Simulation summary

We ran r2SCAN+U on FePa₂O₆ (Immm, #71) and found that its largest atomic moment is 3.63 μB, its magnetisation is 0.00 T and its lead of parallel spins over the best other order is -2 meV per magnetic atom.

When NaAgCrO₄ (Pnma, #62) is calculated with r2SCAN+rVV10, the formation energy is -1.64 eV per atom.

We ran r2SCAN on the neutral O vacancy (4-fold site) in Ba₂LaNbO₆ (C2/m, #12) (40-atom supercell, elemental reference states) and found that its formation energy is 6.70 eV.

We ran anisotropic Eliashberg theory in PBEsol on gallium monobromide (GaBr) (P3̄m1, #164) and found that its superconducting temperature by anisotropic Eliashberg theory is 1.5 K.

We ran PBEsol on B2 RuAl (Pm-3m) (-2.25% biaxial strain in the (111) plane, other dimensions held) and found that its mean distance to the nearest neighbour is 2.526 Å, its shortest distance from Al to its first shell of neighbours is 2.526 Å and its longest distance from Al to its first shell of neighbours is 2.577 Å.

When potassium bromate (KBrO₃) (R3m, #160) is calculated with PBEsol, the calculated smallest direct gap is 3.510 eV.

We ran PBEsol on 2H-copper scandium oxide (P6₃/mmc, #194) and found that its net magnetic moment is 0.00 μB per atom.

We ran r2SCAN on MgMoPt (F4̄3m, #216) and found that its density is 9.50 g/cm³, its energy above competing phases is 589 meV/atom, its cohesive energy is 4.36 eV/atom and its states at Fermi level is 0.36 per eV per atom.

When a sheet of GeSb₂Se₂Te₂ (R3m, #160) (1 layer thick) is calculated with optB88-vdW, the cleavage energy is 0.42 J/m².

When RaSrHf₂O₆ (Cmmm, #65) is calculated with HSE06, the calculated band gap is 5.35 eV.

When Ra₃As₂S₈ (C2/c, #15) is calculated with G₀W₀@r2SCAN (with r2SCAN's spin-orbit coupling added), the calculated least direct gap by G0W0 with spin-orbit coupling is 3.15 eV and the calculated excess of the least direct gap over the band gap by G0W0 with spin-orbit coupling is 0.00 eV.

We ran r2SCAN+rVV10 on KNa2SbS4 (I-42m) and found that its formation energy is -0.99 eV per atom.

When BaTaNbO₆ (P3c1, #158) is calculated with r2SCAN, the net magnetic moment is 0.00 μB per atom.

When Na₂CuAs (Cmcm, #63) is calculated with r2SCAN+rVV10, the hole mass in the heaviest direction is 1.44 mₑ, the holes' distance to the next band at their edge is 0.28 eV, the electrons' least distance to the next band, among the states near their edge is 0.00 eV, the holes' least distance to the next band, among the states near their edge is 0.10 eV, the mean mass of the heavier carrier is 0.61 mₑ and the contrast between the electrons' and the holes' directions is 1.6.

We ran r2SCAN on Y₂Ni₁₇ (R3̄m, #166) and found that its largest atomic moment is 0.64 μB, its magnetisation is 0.45 T and its size of the spin polarisation at Fermi level is 71 %. When Y2Ni17 (P63/mmc) is measured, the saturation moment per atom is 0.242 μB (magnetic measurement).

We ran r2SCAN+rVV10 on CsMo₃O₉ (C2/m, #12) and found that its formation energy is -2.20 eV per atom.

We ran PBE on CoCd₂TeO₆ (Fm3̄m, #225) and found that its calculated band gap is 0.00 eV.

When MoS₂ (dopant: Nb, doping density: 10^20.5/cm³, growth: 1100 °C at anion share 0.8) is calculated with VASP (PBEsol), the log10 of the holes per cm³ is 20.50, the log10 of the solubility per cm³ is 20.95 and the supersaturation is -0.343 eV.

We ran r2SCAN on zinc-blende AlP (F-43m) and found that its hole mass (harmonic mean over directions) is 0.361 m_e.

We ran PBE on ordered CoGe₀.₂₅Si₀.₇₅ (R3, #146) (biaxial ε∥ = -0.75%, (0001) plane) and found that its volume is 11.2 Å³ per atom.

When RuP2 (Cmc21) is calculated with PBE, the density is 6.27 g/cm³, the energy above competing phases is 333 meV/atom, the cohesive energy is 4.87 eV/atom and the states at Fermi level is 0.32 per eV per atom. In the lab, RuP2 (loellingite, Pnnm) shows a density of 6.26 g/cm³ (298 K).

When CdInGaSe₄ (I4̄, #82) is calculated with r2SCAN+rVV10, the formation energy is -0.72 eV per atom.

When MoTiN₂ (P6̄m2, #187) is calculated with PBEsol, the lowest optical phonon at the zone centre (negative if imaginary) is 180.6 cm⁻¹, the resistivity from phonons at 300 K (in the basal plane) is 50.45 μΩ cm, the resistivity from phonons at 300 K (along c) is 77.84 μΩ cm, the electron-phonon coupling constant λ is 0.831 and the electrons' mean free path at 300 K is 2.171 nm.

When magnesium carbodiimide (MgCN₂) (I4̄2d, #122) is calculated with r2SCAN+rVV10, the formation energy is -0.25 eV per atom. Experiment gives MgCN2 (R-3m) a formation enthalpy of -61 kcal/mol (298 K).

We ran PBE on Na₂ZnGe (Cmcm, #63) and found that its longest distance from Zn to its first shell of neighbours is 2.759 Å.

We ran RPBE against the same mixture on FeNi2P2 (P-4m2) (compare: mixture) and found that its energy in RPBE above the mixture of its competing phases is 86 meV per atom.

We ran HSE06 on Na₃TlI₄ (Cmcm, #63) and found that its calculated band gap is 2.79 eV.

We ran PET-OMAD-S (machine-learned potential) on NiOsAl₂ (P4/mmm, #123) (remark: doubtful: the cell and its end members may not have kept one structure) and found that its energy of mixing from OsAl and NiAl in the Pm-3m structure is -54.81 meV/atom.

We ran HSE06 on LaAl(BO₃)₂ (R32, #155) and found that its net magnetic moment is 0.00 μB per atom.

We ran r2SCAN on CsMn₂F₅ (I422, #97) and found that its density is 3.55 g/cm³, its energy above competing phases is 164 meV/atom and its cohesive energy is 4.23 eV/atom.

When Re₃BeAlSi₄ (Cm, #8) is calculated with r2SCAN, the density is 10.30 g/cm³ and the cohesive energy is 5.87 eV/atom.

When Ag2PtBr6 (P-3) is calculated with r2SCAN+rVV10, the hole mass in the heaviest direction is 2.72 mₑ, the holes' distance to the next band at their edge is 0.00 eV, the electrons' least distance to the next band, among the states near their edge is 0.00 eV, the holes' least distance to the next band, among the states near their edge is 0.00 eV, the greatest mass of either carrier in any direction is 2.99 mₑ and the greater of the two carriers' density-of-states masses is 5.88 mₑ.